Q: What does r2SCAN+rVV10 shifted to the HSE06 gap give for triclinic C$_{10}$H$_8$N$_2$O$_2$S$_2$Sn (P$\bar{1}$, No. 2)?
A: The 589 nm refractive index along an indicatrix axis inclined at 52° to a is 1.92, the n at 589 nm along the indicatrix axis 35° from the crystallographic c axis is 2.07 and the refractive index at 589 nm nearly normal to the ac plane is 2.23.

Task: estimate the r2SCAN shifted to the HSE06 gap + spin-orbit coupling result for monoclinic CaAgBiTe$_3$ (P2$_1$/m, No. 11).
Answer: n at 589 nm along the indicatrix axis 24° from the crystallographic c axis 3.89, refractive index at 589 nm for light polarized along b 4.02 and 589 nm refractive index along an indicatrix axis inclined at 13° to a 4.55

Task: estimate the r2SCAN+rVV10 shifted to the HSE06 gap result for USe2Br2 (P-1, #2).
Answer: n at 589 nm along the indicatrix axis 13° from the crystallographic c axis 2.28, 589 nm refractive index along an indicatrix axis inclined at 42° to a 2.47 and principal refractive index at 589 nm (15° from b) 2.48

Task: estimate the r2SCAN+rVV10 shifted to the HSE06 gap result for monoclinic C$_{12}$H$_8$N$_4$Nd$_2$O$_{14}$ (C2/c, No. 15).
Answer: 589 nm refractive index along an indicatrix axis inclined at 8° to a 1.59, refractive index at 589 nm for light polarized along b 1.77 and refractive index n for 589 nm light polarised almost normal to the a–b plane 1.83

Task: estimate the r2SCAN+rVV10 shifted to the HSE06 gap result for orthorhombic Tl$_4$Bi$_2$S$_5$ (Pnma, No. 62).
Answer: refractive index along the a axis at 589 nm 4.44, refractive index at 589 nm for light polarized along b 4.46 and refractive index for 589 nm light polarised parallel to the c-axis 4.66

Task: estimate the r2SCAN+rVV10 shifted to the HSE06 gap result for tetragonal Cs$_2$AmCl$_4$ (I4/mmm, No. 139).
Answer: ordinary refractive index at 589 nm 1.98 and refractive index for 589 nm light polarised parallel to the c-axis 1.75

Q: What does r2SCAN shifted to the HSE06 gap + spin-orbit coupling give for hexagonal FrPb(CO$_3$)F (P$\bar{6}$m2, No. 187)?
A: The ordinary refractive index at 589 nm is 1.92 and the refractive index for 589 nm light polarised parallel to the c-axis is 1.78.

Task: estimate the r2SCAN+rVV10 shifted to the HSE06 gap result for trigonal MgHgTe$_2$ (P3m1, No. 156).
Answer: ordinary refractive index at 589 nm 4.08 and refractive index for 589 nm light polarised parallel to the c-axis 4.91

Q: What does r2SCAN+rVV10 shifted to the HSE06 gap give for C13H12AgN3S2 (P-1)?
A: The principal refractive index at 589 nm (36° from b) is 1.83, the n at 589 nm along the indicatrix axis 46° from the crystallographic c axis is 1.94 and the 589 nm refractive index along an indicatrix axis inclined at 30° to a is 1.98.

Q: What does r2SCAN+rVV10 shifted to the HSE06 gap give for monoclinic Rb$_2$PuBr$_2$Cl$_4$ (C2/m, No. 12)?
A: The refractive index at 589 nm for light polarized along b is 1.78, the n at 589 nm along the indicatrix axis 21° from the crystallographic c axis is 1.80 and the 589 nm refractive index along an indicatrix axis inclined at 54° to a is 1.87.

Task: estimate the r2SCAN+rVV10 shifted to the HSE06 gap result for monoclinic Li$_2$NpTe$_3$ (C2/m, No. 12).
Answer: n at 589 nm along the indicatrix axis 16° from the crystallographic c axis 2.73, 589 nm refractive index along an indicatrix axis inclined at 36° to a 3.00 and refractive index at 589 nm for light polarized along b 3.10

Task: estimate the r2SCAN+rVV10 shifted to the HSE06 gap result for RbH2Cl (Pmmn).
Answer: refractive index along the a axis at 589 nm 1.52, refractive index at 589 nm for light polarized along b 1.55 and refractive index for 589 nm light polarised parallel to the c-axis 1.52

Task: estimate the r2SCAN+U shifted to the HSE06 gap result for trigonal NaSrCeF$_6$ (P3, No. 143).
Answer: ordinary refractive index at 589 nm 1.49 and refractive index for 589 nm light polarised parallel to the c-axis 1.50

Q: What does r2SCAN shifted to the HSE06 gap give for monoclinic SrMgF$_4$ (P2$_1$, No. 4)?
A: The index of refraction for 589 nm light polarized perpendicular to the bc-plane is 1.43, the refractive index at 589 nm for light polarized along b is 1.44 and the refractive index for 589 nm light polarised parallel to the c-axis is 1.44.

As measured, BeI2 (Ibam) has a refractive index of 1.954 (orthorhombic, at 589 nm, middle principal value) and a refractive index of 1.988 (orthorhombic, at 589 nm, greatest principal value).
Task: estimate the r2SCAN shifted to the HSE06 gap + spin-orbit coupling result for alpha-BeI$_2$ (Ibam, No. 72).
Answer: refractive index along the a axis at 589 nm 2.01, refractive index at 589 nm for light polarized along b 2.02 and refractive index for 589 nm light polarised parallel to the c-axis 2.09

Q: What does r2SCAN+rVV10 shifted to the HSE06 gap give for PtSO4 (Cc)?
A: The index of refraction at 589 nm for light polarized perpendicular to the ab-plane is 1.77, the refractive index along the a axis at 589 nm is 1.97 and the refractive index at 589 nm for light polarized along b is 1.97.

Task: estimate the r2SCAN+rVV10 shifted to the HSE06 gap result for CsNaTlAs (Imm2).
Answer: refractive index along the a axis at 589 nm 3.48, refractive index at 589 nm for light polarized along b 2.75 and refractive index for 589 nm light polarised parallel to the c-axis 2.46

Task: estimate the r2SCAN shifted to the HSE06 gap + spin-orbit coupling result for trigonal Rb$_2$KBi$_2$Cl$_9$ (P321, No. 150).
Answer: ordinary refractive index at 589 nm 1.99 and refractive index for 589 nm light polarised parallel to the c-axis 2.00

Q: What does r2SCAN shifted to the HSE06 gap give for trigonal GdErO$_2$Se (P3m1, No. 156)?
A: The ordinary refractive index at 589 nm is 2.31 and the refractive index for 589 nm light polarised parallel to the c-axis is 2.35.

Q: What does r2SCAN+rVV10 shifted to the HSE06 gap give for BaH2S8 (P-1)?
A: The 589 nm refractive index along an indicatrix axis inclined at 40° to a is 2.06, the n at 589 nm along the indicatrix axis 47° from the crystallographic c axis is 2.38 and the n at 589 nm along the indicatrix axis 44° from the crystallographic c axis is 2.54.

Q: What does r2SCAN+rVV10 shifted to the HSE06 gap give for Cs2MnZrS4 (Fddd)?
A: The refractive index along the a axis at 589 nm is 2.17, the refractive index at 589 nm for light polarized along b is 2.00 and the refractive index for 589 nm light polarised parallel to the c-axis is 1.97.

Q: What does r2SCAN+rVV10 shifted to the HSE06 gap give for monoclinic Ba$_7$B$_4$S$_{13}$ (C2/c, No. 15)?
A: The RI at 589 nm (almost normal to the bc plane) is 2.22, the n at 589 nm along the indicatrix axis 9° from the crystallographic c axis is 2.22 and the refractive index at 589 nm for light polarized along b is 2.28.

Q: What does r2SCAN+U shifted to the HSE06 gap give for trigonal KNiPuF$_6$ (P312, No. 149)?
A: The ordinary refractive index at 589 nm is 1.47 and the refractive index for 589 nm light polarised parallel to the c-axis is 1.43.

Task: estimate the r2SCAN+rVV10 shifted to the HSE06 gap result for orthorhombic TbTeI (Pmmn, No. 59).
Answer: refractive index along the a axis at 589 nm 2.76, refractive index at 589 nm for light polarized along b 3.00 and refractive index for 589 nm light polarised parallel to the c-axis 2.56

Q: What does r2SCAN+rVV10 shifted to the HSE06 gap give for monoclinic Ge(BF$_4$)$_2$ (C2/m, No. 12)?
A: The refractive index at 589 nm for light polarized along b is 1.54, the 589 nm refractive index along an indicatrix axis inclined at 48° to a is 1.54 and the n at 589 nm along the indicatrix axis 27° from the crystallographic c axis is 1.59.

Task: estimate the r2SCAN+rVV10 shifted to the HSE06 gap result for trigonal Mg$_2$Al$_2$Te$_2$S$_3$ (P$\bar{3}$m1, No. 164).
Answer: ordinary refractive index at 589 nm 2.54 and refractive index for 589 nm light polarised parallel to the c-axis 2.47

Task: estimate the r2SCAN shifted to the HSE06 gap result for rhombohedral Pb$_4$GdSb$_3$O$_{13}$ (R3m, No. 160).
Answer: ordinary refractive index at 589 nm 2.26 and refractive index for 589 nm light polarised parallel to the c-axis 2.27

Q: What does r2SCAN shifted to the HSE06 gap give for Ag3RhF6 (C2/m)?
A: The refractive index at 589 nm for light polarized along b is 1.89, the RI at 589 nm (almost normal to the bc plane) is 1.90 and the n at 589 nm along the indicatrix axis 7° from the crystallographic c axis is 1.95.

Task: estimate the r2SCAN shifted to the HSE06 gap result for triclinic CsAuI$_4$O$_{12}$ (P$\bar{1}$, No. 2).
Answer: 589 nm refractive index along an indicatrix axis inclined at 34° to a 1.94, principal refractive index at 589 nm (33° from b) 2.19 and n at 589 nm along the indicatrix axis 43° from the crystallographic c axis 2.21

Q: What does r2SCAN+rVV10 shifted to the HSE06 gap give for rhombohedral RbNaB$_2$Br$_8$ (R$\bar{3}$, No. 148)?
A: The ordinary refractive index at 589 nm is 1.83 and the refractive index for 589 nm light polarised parallel to the c-axis is 1.82.

Task: estimate the r2SCAN+rVV10 shifted to the HSE06 gap result for NaTlZrCl6 (P-31c).
Answer: ordinary refractive index at 589 nm 1.89 and refractive index for 589 nm light polarised parallel to the c-axis 1.90

Task: estimate the r2SCAN+rVV10 shifted to the HSE06 gap result for monoclinic TlTiSbO$_4$ (P2$_1$/m, No. 11).
Answer: RI at 589 nm (almost normal to the bc plane) 2.19, refractive index at 589 nm for light polarized along b 2.24 and n at 589 nm along the indicatrix axis 7° from the crystallographic c axis 2.25